Simulation summary

CuLiKBr4 (P-1, no. 2) by HSE06 → sizes of the largest moments within atomic spheres (Cu) 0.57 μB
AuCuO2 (P6_3/mmc, no. 194) by r2SCAN → reflectance (450 nm) 35 %, reflectance (550 nm) 32 %, reflectance (633 nm) 32 %, reflectance (650 nm) 33 %
Al4IrNi2Co (R-3m, no. 166) by r2SCAN → calculated band gap with spin-orbit coupling 0.00 eV
π-gadolinium borate (C2/c, no. 15) by r²SCAN and HSE06 → electronic permittivity 3.32, ionic permittivity 8.67, refractive index 1.82, birefringence 0.015, reflectance below the gap 0.085, electronic polarisability 5.89 Å³ per formula unit; vs expt.: GdBO3 (phase not stated): refractive index 1.822 (at 589 nm, middle principal value)
InMoSc2C (P4/mmm, no. 123) by r2SCAN → field gradient Vzz (C) -2.38 ×10²¹ V/m², field gradient's asymmetry (C) 0.00
IrAsTe (P2_13, no. 198) by PET-OMAD-S (machine-learned potential) (remark: without LO-TO splitting) → highest zone-center phonon frequency 240 cm-1
NbTaO5 (C2, no. 5) by r2SCAN → lattice constant a 12.81 Å, lattice constant b 4.878 Å, lattice constant c 5.551 Å
MgRh3B2 (P6/mmm) by r2SCAN → nearest neighbours (Rh–B) 2.14 Å, nearest neighbours (Mg–Mg) 2.87 Å